Computed values

Within r2SCAN+rVV10, La<sub>7</sub>GeP<sub>5</sub> in Cmcm is found to have a density of states at the Fermi energy of 0.24 per eV per atom. AgAuCd2 in Fm-3m was studied in DFT-r2SCAN, where its density of states at the Fermi energy equals 0.24 per eV per atom. Within DFT-r2SCAN, Rh<sub>2</sub>AgSe<sub>4</sub> in Fd-3m is found to have a density of states at the Fermi energy of 0.74 per eV per atom. Within DFT-r2SCAN, LaFeSn in P4/nmm is found to have a density of states at the Fermi energy of 0.52 per eV per atom. Cu<sub>2</sub>Sr<sub>2</sub>O<sub>5</sub> in Ima2 was studied in DFT-r2SCAN, where its density of states at the Fermi energy equals 0.23 per eV per atom. Au<sub>3</sub>AgBa<sub>2</sub>Sb<sub>4</sub> in P-4m2 was studied in r2SCAN+rVV10, where its density of states at the Fermi energy equals 0.38 per eV per atom. Within DFT-r2SCAN, Sn<sub>2</sub>AgCa in Cmcm is found to have a density of states at the Fermi energy of 0.30 per eV per atom. MnZn<sub>2</sub>CuS<sub>4</sub> in I-42m was studied in DFT-r2SCAN, where its density of states at the Fermi energy equals 0.36 per eV per atom. Au<sub>6</sub>Ti<sub>2</sub>Zr in C2/m was studied in DFT-r2SCAN, where its density of states at the Fermi energy equals 0.62 per eV per atom. Ga<sub>3</sub>ZnY<sub>2</sub> in Fmmm was studied in DFT-r2SCAN, where its density of states at the Fermi energy equals 0.49 per eV per atom. Ga<sub>2</sub>Ni<sub>2</sub>Ba in Fddd was studied in DFT-r2SCAN, where its density of states at the Fermi energy equals 0.61 per eV per atom. GaCuMgY in F-43m was studied in DFT-r2SCAN, where its density of states at the Fermi energy equals 0.31 per eV per atom.